Simulation summary

- ScTi<sub>4</sub>N<sub>5</sub> (No. 139): PBEsol logarithmic mean energy of the phonons that couple 34.6 meV, London penetration depth without defects 38 nm, coherence length without defects 64 nm, spread of the superconducting gap over the Fermi surface 51 %, product of λ and the phonons' mean square energy 1206 meV²
- NaBaNiH<sub>3</sub> (No. 194): r2SCAN+SOC valence spin splitting 0.00 meV, valence spin splitting coefficient α 0.00 eV Å, conduction spin splitting 0.00 meV, conduction spin splitting coefficient α 0.00 eV Å
- Mg8PdPt2 (Immm): r2SCAN states at the Fermi level per eV per atom of its element (Pd 4d) 0.11, states at the Fermi level per eV per atom of its element (Pt 5d) 0.13
- Gd<sub>2</sub>SeCl<sub>4</sub> (No. 15): r2SCAN Curie Weiss temperature -2.0 K
- Au<sub>3</sub>Ag<sub>2</sub>In (No. 187): HSE12s theoretical band gap 0.00 eV
- YAg<sub>4</sub>Al<sub>2</sub> (No. 139): r2SCAN shear modulus 36.7 GPa, Young's modulus 98.4 GPa, Poisson ratio 0.34, density 7.46 g/cm³, hydrostatic bulk modulus 102 GPa, universal anisotropy index 0.65
- Ti3WIn2 (P4/mmm): PET-MAD-S 1.6 (machine-learned potential) formation energy -0.17 eV/atom
- (041) PdAuPb surface (No. 63): r2SCAN surface energy 0.72 J/m2